triclinic Mo8PdCo7Sr16O48 in P-1, #2; r²SCAN+U (remark: the magnetic order is undecided); total magnetic moment per formula unit: 9.00 μB
rhombohedral Pb9Cs4 in R32, #155; r2SCAN; total magnetic moment per formula unit: 0.00 μB
triclinic LiC5O4N2H3·H2O in P1, #1; HSE06+D3; total magnetic moment per formula unit: 0.00 μB
BiFe7O12 in Cm; PBE+U (remark: another spin order may be lower); total magnetic moment per formula unit: 5.0 μB
tetragonal Zn2CaSi2 in I4/mmm, #139; r²SCAN+rVV10; total magnetic moment per formula unit: 0.00 μB
orthorhombic NiBa2Si2O7 in P2_12_12, #18; r2SCAN (remark: another spin order may be lower); total magnetic moment per formula unit: 2.00 μB
hexagonal PtRaSi in P-6m2, #187; r2SCAN; total magnetic moment per formula unit: 0.00 μB
trigonal Hf2CN4 in P-3m1, #164; r2SCAN; total magnetic moment per formula unit: 0.00 μB
orthorhombic Cu2PtCo2 in Immm, #71; r2SCAN (remark: another spin order may be lower); total magnetic moment per formula unit: 3.95 μB
trigonal Gd2PIBr in P3m1, #156; r²SCAN+rVV10; total magnetic moment per formula unit: 0.00 μB
cubic TlHgTi6N2 in Fm-3m, #225; r2SCAN; total magnetic moment per formula unit: 0.00 μB
Rh3PdSi4 in R3; r2SCAN; total magnetic moment per formula unit: 0.00 μB
L11 CuNi; PBEsol; total magnetic moment per formula unit: 0.20 μB
cubic CdMgO2 in Fd-3m, #227; r2SCAN; total magnetic moment per formula unit: 0.00 μB
orthorhombic MnY3O6 in Ibca, #73; r²SCAN+U (remark: the magnetic order is undecided); total magnetic moment per formula unit: 2.0 μB
Co4TiGeO8 in Cm; PBE+U (remark: another spin order may be lower); total magnetic moment per formula unit: 12.00 μB
rhombohedral ZrHf3C2 in R-3m, #166; r2SCAN; total magnetic moment per formula unit: 0.00 μB
hexagonal Zn4NdGe in P-6m2, #187; r2SCAN (remark: 4f moments left out); total magnetic moment per formula unit: 0.00 μB
orthorhombic NiScSi3 in Cmmm, #65; r²SCAN+rVV10; total magnetic moment per formula unit: 0.00 μB
low-temperature monoclinic BiBaO3 in P2_1/c, #14; HSE06; total magnetic moment per formula unit: 0.00 μB
orthorhombic GaNaTe2 in Fdd2, #43; r²SCAN+rVV10; total magnetic moment per formula unit: 0.00 μB
rhombohedral Al3Ho in R-3m, #166; PBE (remark: 4f moments left out); total magnetic moment per formula unit: 0.00 μB
SiB4O8 in I-4; HSE06; total magnetic moment per formula unit: 0.00 μB
FeNi in R-3m; LDA; total magnetic moment per formula unit: 2.89 μB
tetragonal CuTi4H5 in I-4m2, #119; r2SCAN; total magnetic moment per formula unit: 0.00 μB
trigonal PdNiCo in P3m1, #156; PBE (remark: another spin order may be lower); total magnetic moment per formula unit: 2.80 μB
rhombohedral In7Mg3Te8 in R-3m, #166; r²SCAN+rVV10; total magnetic moment per formula unit: 0.00 μB
Sr3Ce2UAs6 in C2/m; r²SCAN+rVV10; total magnetic moment per formula unit: 0.00 μB
ZnCr5S8 in I-4m2; r2SCAN; total magnetic moment per formula unit: 16.00 μB
orthorhombic GaFe3Ge2 in Cmmm, #65; r2SCAN (remark: another spin order may be lower); total magnetic moment per formula unit: 6.03 μB
Cs2AgWCl6 in Fm-3m; r²SCAN+rVV10; total magnetic moment per formula unit: 0.00 μB
UCo4Sn in F-43m; r2SCAN; total magnetic moment per formula unit: 3.94 μB